Calculated properties

Mg4IrGa (I4/mcm) by r2SCAN → Mg-site Vzz 2.47 ×10²¹ V/m², asymmetry parameter of the electric field gradient at Mg 0.72, absolute value of the nuclear quadrupole coupling constant of magnesium 11.9 MHz, Mg NQR frequency ν_NQR (highest line) 3.30 MHz, Ga-site Vzz -8.74 ×10²¹ V/m², asymmetry parameter of the electric field gradient at Ga 0.00
hexagonal Co6Sn4B (#194) by r2SCAN → Co-site Vzz -3.31 ×10²¹ V/m², asymmetry parameter of the electric field gradient at Co 0.62, absolute value of the nuclear quadrupole coupling constant of cobalt 33.6 MHz, Co NQR frequency ν_NQR (highest line) 6.91 MHz, B-site Vzz -0.23 ×10²¹ V/m², asymmetry parameter of the electric field gradient at B 0.01